Calculated properties

| formula | symmetry | functional | result |
|---|---|---|---|
| Ag4IBrCl2 | I-4 | r2SCAN+rVV10 | electrons per atom (filled shells, Cl 3p) 5.6; band centre from the valence band top (filled shells, Cl 3p) -3.56 eV |
| V5Rh6Zn | Immm | r2SCAN meta-GGA | electrons per atom (filled shells, V 3d) 3.8; band centre from the Fermi level (filled shells, V 3d) -2.10 eV; electrons per atom (filled shells, Rh 4d) 8.3; band centre from the Fermi level (filled shells, Rh 4d) -3.18 eV; electrons per atom (filled shells, Zn 3d) 9.9; band centre from the Fermi level (filled shells, Zn 3d) -7.24 eV |
| In3Cr2Cl7 | C2/m | r2SCAN+U+rVV10 | electrons per atom (filled shells, In 5s) 1.9; band centre from the Fermi level (filled shells, In 5s) -3.76 eV; electrons per atom (filled shells, In 5p) 0.7; electrons per atom (filled shells, Cr 3d) 4.6; band centre from the Fermi level (filled shells, Cr 3d) -2.73 eV; electrons per atom (filled shells, Cl 3p) 5.5 |
| Rb2PaS3 | C2/m | r2SCAN+rVV10 | electrons per atom (filled shells, Rb 4p) 6.0; band centre from the valence band top (filled shells, Rb 4p) -11.91 eV; electrons per atom (filled shells, Pa 6d) 2.3; electrons per atom (filled shells, Pa 5f) 1.8; band centre from the valence band top (filled shells, Pa 5f) -1.17 eV; electrons per atom (filled shells, S 3p) 4.8 |
| KNaCl2 | R-3m | r2SCAN+rVV10 | electrons per atom (filled shells, K 3p) 6.0; band centre from the valence band top (filled shells, K 3p) -10.91 eV; electrons per atom (filled shells, Cl 3p) 5.8; band centre from the valence band top (filled shells, Cl 3p) -0.63 eV |
| Y4ZrIn5 | P4/mmm | r2SCAN meta-GGA | electrons per atom (filled shells, In 5p) 2.2; band centre from the Fermi level (filled shells, In 5p) -2.29 eV |
| DyRuGa3 | Pm-3m | r2SCAN meta-GGA | electrons per atom (filled shells, Ga 4p) 2.0; band centre from the Fermi level (filled shells, Ga 4p) -3.23 eV |
| Sm3Ga | Pm-3m | r2SCAN meta-GGA | electrons per atom (filled shells, Sm 5d) 2.2; band centre from the Fermi level (filled shells, Sm 5d) -1.18 eV; electrons per atom (filled shells, Ga 4s) 1.2; band centre from the Fermi level (filled shells, Ga 4s) -5.90 eV; electrons per atom (filled shells, Ga 4p) 2.4; band centre from the Fermi level (filled shells, Ga 4p) -1.45 eV |